Pb(111)/B-ended NbB₂(0001) (aluminium diboride structure)
functional: r2SCAN+rVV10
work of separation: 1.49 J/m²
work of adhesion (at most twice the metal's surface energy): 0.93 J/m²
contact angle: 0 degrees
spacing: 2.49 Å

rhombohedral RbLuO₂(101̄4) with a cubic LiGa(111) overlayer
functional: r2SCAN+rVV10
remark: this method failed a lab check: work of separation
work of separation: 0.88 J/m²

monoclinic LuNbO₄(110) with a cubic TiC(100) overlayer
functional: r2SCAN+rVV10
remark: this method failed a lab check: work of separation
work of separation: 0.97 J/m²

tetragonal AgInS₂(101) with a hexagonal YSi₂(112̄0) overlayer
functional: r2SCAN+rVV10
remark: this method failed a lab check: work of separation
work of separation: 0.915 J/m²

cubic LiCl(100) with a hexagonal CuI(112̄0) overlayer
functional: r2SCAN+rVV10
work of separation: 0.18 J/m²
shortest distance across: 3.29 Å
interface dipole: -0.12 eV

C2/m As2Te3(001) on R-3m KDyS2(10-11)
functional: r2SCAN+rVV10
work of separation: 0.411 J/m²
shortest distance across: 3.20 Å
interface dipole: 1.08 eV

Fm-3m Ar(110) on I-42d CuInSe2(101)
functional: r2SCAN+rVV10
work of separation: 0.135 J/m²
shortest distance across: 3.40 Å
interface dipole: -0.212 eV

Pnma GeSe(100) on R-3m Ba2NF(10-11)
functional: r2SCAN+rVV10
work of separation: 0.45 J/m²
shortest distance across: 3.10 Å
interface dipole: 1.77 eV

hexagonal Ti₅Si₃(101̄0) with a hexagonal Ti(0001) overlayer
functional: r2SCAN+rVV10
work of separation: 4.31 J/m²
shortest distance across: 2.52 Å
contact potential: 0.99 eV

hexagonal AuSn(0001) with a hexagonal Ti₃Al(0001) overlayer
functional: r2SCAN+rVV10
work of separation: 3.15 J/m²
shortest distance across: 2.48 Å

cubic RbMnF₃(110) with a cubic Ni₃Ge(110) overlayer
functional: r2SCAN+rVV10
remark: this method failed a lab check: work of separation
work of separation: 0.979 J/m²

Zn(0001) on ZrO2(111) (baddeleyite structure)
functional: r2SCAN+rVV10
remark: this method failed a lab check: a work of adhesion's change between two substrates
work of separation: 0.56 J/m²
work of adhesion (at most twice the metal's surface energy): 0.56 J/m²

P42/nmc HfO2(100) on Ima2 Ca2Al2O5(010)
functional: r2SCAN+rVV10
work of separation: 2.09 J/m²
shortest distance across: 1.80 Å
interface dipole: -0.15 eV

orthorhombic NiSi(111) with a rhombohedral Bi₃Se₄(0001) overlayer
functional: r2SCAN+rVV10
work of separation: 1.48 J/m²
shortest distance across: 2.29 Å
contact potential: 0.16 eV

Pm-3m KMgF3(110) on Fm-3m BaF2(111)
functional: r2SCAN+rVV10
work of separation: 1.06 J/m²
shortest distance across: 1.94 Å
interface dipole: 1.28 eV

cubic CaO(100) with a cubic LaPd₃(100) overlayer
functional: r2SCAN+rVV10
remark: this method failed a lab check: work of separation
work of separation: 1.33 J/m²

I-42d AgAlTe2(101) on I4/mcm TlInTe2(100)
functional: r2SCAN+rVV10
work of separation: 0.364 J/m²
shortest distance across: 2.81 Å
interface dipole: 0.0271 eV

orthorhombic SrBi₂Ta₂O₉(100) with an orthorhombic ScGe₂(010) overlayer
functional: r2SCAN+rVV10
remark: this method failed a lab check: work of separation
work of separation: 2.43 J/m²

cubic Si(110) with a cubic LiI(100) overlayer, fit 2
functional: r2SCAN+rVV10
work of separation: 0.334 J/m²
shortest distance across: 2.58 Å
interface dipole: -1.24 eV

rhombohedral SrZrN₂(101̄4) with an orthorhombic InS(010) overlayer
functional: r2SCAN+rVV10
work of separation: 0.89 J/m²
shortest distance across: 2.06 Å
interface dipole: 2.67 eV

cubic NaCl(100) with a cubic LaRu₂(100) overlayer
functional: r2SCAN+rVV10
remark: this method failed a lab check: work of separation
work of separation: 0.710 J/m²

hexagonal BN(0001) with a trigonal MgCl₂(0001) overlayer
functional: r2SCAN+rVV10
work of separation: 0.244 J/m²
shortest distance across: 3.39 Å
interface dipole: 0.0960 eV

P21/m Zn3Mo2O9(001) on F-43m ZnSe(111)A
functional: r2SCAN+rVV10
work of separation: 0.59 J/m²
shortest distance across: 2.06 Å
interface dipole: -0.33 eV

P6/mmm TaB2(10-12) on P-4m2 InGaSb2(001) [zincblende (100)]
functional: r2SCAN+rVV10
remark: this method failed a lab check: work of separation
work of separation: 2.21 J/m²